compound	space group	theory	result
As₂NRu₂Sr₂	C2/m	r2SCAN	per-atom electron population of the occupied N(2p) states 4.1; band center ε_2p − EF of occupied N states -5.29 eV
intermetallic Ca₃MgCu₂	C2/m	r2SCAN	per-atom electron population of the occupied Cu(3d) states 9.9; band center ε_3d − EF of occupied Cu states -3.18 eV
intermetallic Hf₂CoRhBi₂	Pm	r2SCAN	per-atom electron population of the occupied Hf(5d) states 3.0; band center ε_5d − E_VBM of occupied Hf states -2.31 eV; per-atom electron population of the occupied Co(3d) states 8.1; band center ε_3d − E_VBM of occupied Co states -1.46 eV; per-atom electron population of the occupied Rh(4d) states 8.4; band center ε_4d − E_VBM of occupied Rh states -2.88 eV
Y5Mn2C7	Cmmm	r2SCAN	per-atom electron population of the occupied Y(4d) states 2.0; band center ε_4d − EF of occupied Y states -3.10 eV; per-atom electron population of the occupied Mn(3d) states 5.5; band center ε_3d − EF of occupied Mn states -2.65 eV; per-atom electron population of the occupied C(2p) states 3.3; band center ε_2p − EF of occupied C states -3.34 eV
Ba2Ag2Au	Amm2	r2SCAN	per-atom electron population of the occupied Ba(5p) states 6.0; band center ε_5p − EF of occupied Ba states -14.27 eV; per-atom electron population of the occupied Ag(4d) states 9.9; band center ε_4d − EF of occupied Ag states -4.83 eV; per-atom electron population of the occupied Au(5d) states 9.8; band center ε_5d − EF of occupied Au states -4.57 eV
intermetallic Co₃Ni₁₂Rh	P4/mmm	r2SCAN	per-atom electron population of the occupied Co(3d) states 7.7; band center ε_3d − EF of occupied Co states -3.10 eV; per-atom electron population of the occupied Ni(3d) states 8.8; band center ε_3d − EF of occupied Ni states -2.46 eV; per-atom electron population of the occupied Rh(4d) states 8.4; band center ε_4d − EF of occupied Rh states -3.09 eV
copper manganese arsenide	Pnma	r2SCAN	per-atom electron population of the occupied As(4p) states 4.4; band center ε_4p − E_VBM of occupied As states -4.48 eV
C28H20CuN6O8S2	P-1	r²SCAN+rVV10	per-atom electron population of the occupied N(2p) states 3.2; band center ε_2p − E_VBM of occupied N states -6.20 eV; per-atom electron population of the occupied H(1s) states 0.6; band center ε_1s − E_VBM of occupied H states -6.55 eV; per-atom electron population of the occupied S(3p) states 3.8; band center ε_3p − E_VBM of occupied S states -3.56 eV
CsCl-type HgMn	Pm3̄m	r2SCAN	per-atom electron population of the occupied Mn(3d) states 5.6; band center ε_3d − EF of occupied Mn states -3.65 eV; per-atom electron population of the occupied Hg(5d) states 9.9; band center ε_5d − EF of occupied Hg states -8.12 eV
barium silver germanide (BaAg₂Ge₂)	I4/mmm	r2SCAN	per-atom electron population of the occupied Ba(5p) states 6.0; band center ε_5p − EF of occupied Ba states -13.31 eV; per-atom electron population of the occupied Ag(4d) states 9.8; band center ε_4d − EF of occupied Ag states -4.86 eV; per-atom electron population of the occupied Ge(4s) states 1.6; band center ε_4s − EF of occupied Ge states -8.34 eV
Ir2CuAl8	Immm	r2SCAN	per-atom electron population of the occupied Ir(5d) states 8.2; band center ε_5d − EF of occupied Ir states -3.84 eV; per-atom electron population of the occupied Cu(3d) states 9.7; band center ε_3d − EF of occupied Cu states -3.89 eV; per-atom electron population of the occupied Al(3p) states 2.2; band center ε_3p − EF of occupied Al states -4.51 eV
lead squarate	I4₁/amd	r2SCAN	per-atom electron population of the occupied Pb(6s) states 2.0; band center ε_6s − E_VBM of occupied Pb states -5.11 eV; per-atom electron population of the occupied Pb(6p) states 0.8; band center ε_6p − E_VBM of occupied Pb states -4.14 eV; per-atom electron population of the occupied C(2p) states 2.3; band center ε_2p − E_VBM of occupied C states -5.13 eV
barium thorium plutonium nitride (Ba₄Th₃PuN₈)	R3̄m	r2SCAN	per-atom electron population of the occupied Ba(5p) states 5.9; band center ε_5p − EF of occupied Ba states -13.11 eV; per-atom electron population of the occupied Th(6d) states 1.8; band center ε_6d − EF of occupied Th states -2.25 eV; per-atom electron population of the occupied Th(5f) states 0.6; band center ε_5f − EF of occupied Th states -1.51 eV
intermetallic Fe₃Pt₄Ag	P4/mmm	r2SCAN	per-atom electron population of the occupied Fe(3d) states 6.5; band center ε_3d − EF of occupied Fe states -3.41 eV; per-atom electron population of the occupied Pt(5d) states 9.1; band center ε_5d − EF of occupied Pt states -3.51 eV; per-atom electron population of the occupied Ag(4d) states 9.8; band center ε_4d − EF of occupied Ag states -4.49 eV
MgCoIr	Imma	r2SCAN	per-atom electron population of the occupied Co(3d) states 7.7; band center ε_3d − EF of occupied Co states -2.57 eV; per-atom electron population of the occupied Ir(5d) states 8.3; band center ε_5d − EF of occupied Ir states -3.12 eV
intermetallic Nb₅Mo₄Ir	P4/mmm	r2SCAN	per-atom electron population of the occupied Nb(4d) states 4.1; band center ε_4d − EF of occupied Nb states -2.46 eV; per-atom electron population of the occupied Mo(4d) states 5.3; band center ε_4d − EF of occupied Mo states -2.15 eV; per-atom electron population of the occupied Ir(5d) states 7.9; band center ε_5d − EF of occupied Ir states -3.70 eV
intermetallic Ba₄ZnAl₃	Pmm2	r2SCAN	per-atom electron population of the occupied Ba(5p) states 6.0; band center ε_5p − EF of occupied Ba states -14.27 eV; per-atom electron population of the occupied Zn(3d) states 10; band center ε_3d − EF of occupied Zn states -7.34 eV; per-atom electron population of the occupied Al(3p) states 3.1; band center ε_3p − EF of occupied Al states -1.52 eV
BaAgP	Cmcm	r²SCAN+rVV10	per-atom electron population of the occupied Ba(5p) states 6.0; band center ε_5p − E_VBM of occupied Ba states -13.64 eV; per-atom electron population of the occupied Ag(4d) states 9.8; band center ε_4d − E_VBM of occupied Ag states -5.00 eV; per-atom electron population of the occupied P(3p) states 4.6; band center ε_3p − E_VBM of occupied P states -2.07 eV
intermetallic IrZnGa₄	I4/mcm	r2SCAN	per-atom electron population of the occupied Ga(4p) states 2.1; band center ε_4p − EF of occupied Ga states -3.89 eV
Ba2LaNbO6	P21/c	r2SCAN	per-atom electron population of the occupied Ba(5p) states 5.9; band center ε_5p − E_VBM of occupied Ba states -10.70 eV; per-atom electron population of the occupied La(5d) states 1.3; band center ε_5d − E_VBM of occupied La states -2.14 eV; per-atom electron population of the occupied La(4f) states 0.3; band center ε_4f − E_VBM of occupied La states -1.10 eV
lanthanum rhodium arsenide (La₄Rh₇As₆)	Im3̄m	r2SCAN	per-atom electron population of the occupied As(4s) states 1.5; band center ε_4s − EF of occupied As states -11.68 eV; per-atom electron population of the occupied As(4p) states 3.5; band center ε_4p − EF of occupied As states -4.01 eV
CdCs₂HP	P2₁/m	r²SCAN+rVV10	per-atom electron population of the occupied Cs(5p) states 6.0; band center ε_5p − E_VBM of occupied Cs states -9.21 eV; per-atom electron population of the occupied Cd(4d) states 10; band center ε_4d − E_VBM of occupied Cd states -8.27 eV; per-atom electron population of the occupied P(3p) states 4.7; band center ε_3p − E_VBM of occupied P states -0.71 eV
intermetallic CaCuZn₆	P4/mmm	r2SCAN	per-atom electron population of the occupied Cu(3d) states 9.8; band center ε_3d − EF of occupied Cu states -3.39 eV; per-atom electron population of the occupied Zn(3d) states 10; band center ε_3d − EF of occupied Zn states -7.43 eV
barium gold tin germanide (BaAu₂SnGe)	P4/nmm	r2SCAN	per-atom electron population of the occupied Ba(5p) states 6.0; band center ε_5p − EF of occupied Ba states -13.54 eV; per-atom electron population of the occupied Au(5d) states 9.6; band center ε_5d − EF of occupied Au states -4.86 eV; per-atom electron population of the occupied Sn(5s) states 1.7; band center ε_5s − EF of occupied Sn states -7.32 eV
ScHfZnIn	P4mm	r2SCAN	per-atom electron population of the occupied In(5s) states 1.1; band center ε_5s − EF of occupied In states -6.27 eV; per-atom electron population of the occupied In(5p) states 2.5; band center ε_5p − EF of occupied In states -2.98 eV
CuKPuS₂Se	P2₁/m	r²SCAN+rVV10	per-atom electron population of the occupied K(3p) states 6.0; band center ε_3p − EF of occupied K states -13.86 eV; per-atom electron population of the occupied Cu(3d) states 9.7; band center ε_3d − EF of occupied Cu states -2.27 eV; per-atom electron population of the occupied Pu(6d) states 2.4; per-atom electron population of the occupied Pu(5f) states 5.1
B₄FeIr₂Rh₂Y₂	Fmmm	r2SCAN	per-atom electron population of the occupied Ir(5d) states 7.8; band center ε_5d − EF of occupied Ir states -4.16 eV; per-atom electron population of the occupied B(2p) states 2.5; band center ε_2p − EF of occupied B states -4.25 eV
K2LiNiBr6	R-3m	r²SCAN+U+rVV10	per-atom electron population of the occupied K(3p) states 6.0; band center ε_3p − EF of occupied K states -12.41 eV; per-atom electron population of the occupied Ni(3d) states 8.3; band center ε_3d − EF of occupied Ni states -3.51 eV; per-atom electron population of the occupied Br(4p) states 5.5; band center ε_4p − EF of occupied Br states -1.62 eV
intermetallic LaYRh₂	P4/mmm	r2SCAN	per-atom electron population of the occupied La(5d) states 2.1; band center ε_5d − EF of occupied La states -2.39 eV; per-atom electron population of the occupied La(4f) states 0.2; band center ε_4f − EF of occupied La states -1.83 eV; per-atom electron population of the occupied Y(4d) states 1.9; band center ε_4d − EF of occupied Y states -2.42 eV
iron palladium iridium oxide (FePdIrO₆)	P3̄1c	r²SCAN+U	per-atom electron population of the occupied Fe(3d) states 5.6; band center ε_3d − EF of occupied Fe states -6.34 eV; per-atom electron population of the occupied Pd(4d) states 8.0; band center ε_4d − EF of occupied Pd states -3.87 eV; per-atom electron population of the occupied Ir(5d) states 6.3; band center ε_5d − EF of occupied Ir states -4.65 eV
PuRuB4	Cmmm	r2SCAN	per-atom electron population of the occupied B(2p) states 2.3; band center ε_2p − EF of occupied B states -4.54 eV
LaYIr4Si4	P4/mmm	r2SCAN	per-atom electron population of the occupied La(5d) states 2.3; band center ε_5d − EF of occupied La states -3.33 eV; per-atom electron population of the occupied La(4f) states 0.2; band center ε_4f − EF of occupied La states -2.36 eV; per-atom electron population of the occupied Y(4d) states 2.1; band center ε_4d − EF of occupied Y states -3.18 eV